| crystal | symmetry | theory | unit cell volume (hexagonal axes, Z = 3) [Å³] |
|---|---|---|---|
| Co4Ag | R-3m | EAM (force field) | 187.6 |